Simulation summary

Crystal; Symmetry; Functional; Result
InGaSc2O6; #8; MACE-MPA-0+D3(BJ) (machine-learned potential); "cell volume V 255.7 Å³; number of formula units Z 2"
ZrGa; #62; DFT (PBEsol); "conventional cell volume 150.7 Å³; number of formula units Z 4; volume per atom 18.84 Å³"
Sc5InYN7; #160; PET-OMat-S+D3(BJ) (machine-learned potential); volume of the conventional unit cell (hexagonal axes, 42 atoms) 498.7 Å³
Hf2Ni2Zn3; C2/m; DFT (PBEsol); "cell volume 205.1 Å³; number of formula units Z 2; volume per atom 14.65 Å³"
CdSnSe2; #99; r2SCAN+rVV10; "unit cell volume 108.8 Å³; number of formula units Z 1; volume per atom 27.21 Å³"
α′-Ag3In; -; r2SCAN+D3(BJ)-ATM; conventional cell volume (4 atoms) 72.43 Å³
Fe5Ge; #123; MS1; "volume of the conventional unit cell 70.91 Å³; number of formula units Z 1"
WAlN2; #156; r2SCAN+D3(BJ); "conventional cell volume (Z = 2) 88.14 Å³; volume per atom 11.02 Å³"
W7Ge; P4/nmm; DFT (r2SCAN); "unit cell volume 251.4 Å³; number of formula units Z 2; volume per atom 15.71 Å³"
Zn2SnSeS3; #8; SG4; volume of the unit cell (Z = 2) 315.3 Å³
BaPbAg2Te2F2; #99; PET-MAD-S 1.6 (machine-learned potential); unit cell volume (Z = 1) 191.4 Å³
GaIn5P3As3; #156; rev-vdW-DF2; "conventional cell volume 325.1 Å³; number of formula units Z 1; volume per atom 27.09 Å³"
SnGe; #156; DFT-LDA; "cell volume 164.6 Å³; number of formula units Z 3"
NbW7; P4/mmm; PET-OMAD-S (machine-learned potential); "cell volume V (Z = 1) 127.2 Å³; volume per atom 15.90 Å³"
K2Mn3F12; #21; r2SCAN+U; "volume of the unit cell 501.2 Å³; number of formula units Z 2"
Hf2Hg3N; #164; DFT (r2SCAN); "unit cell volume 111.6 Å³; number of atoms in the cell 6"
FeSc3O6; #33; hybrid DFT (HSE06); "unit cell volume 476.8 Å³; number of formula units Z 4; volume per atom 11.92 Å³"
Zr3Ir6Si5; Pmmn; DFT (r2SCAN); "volume of the unit cell 439.6 Å³; number of formula units Z 2; volume per atom 15.70 Å³"
Sc3AlN4; P21/m; PET-OMAD-S (machine-learned potential); "cell volume 167.2 Å³; number of atoms in the cell 16"
BaY2O4; #227; MACE-MPA-0 (machine-learned potential); "unit-cell volume 1012 Å³; number of formula units Z 8"
SrMoC; #59; DFT (r2SCAN); cell volume V (6 atoms) 134.4 Å³
Bi4Ta2O11; #2; r2SCANh; cell volume (Z = 2) 492.7 Å³
Co3PdTe8; #10; r2SCAN+rVV10; "unit cell volume 276.5 Å³; number of formula units Z 1"
Mg3ZnO4; #65; DFT (PBEsol); "volume of the unit cell 154.4 Å³; number of formula units Z 2"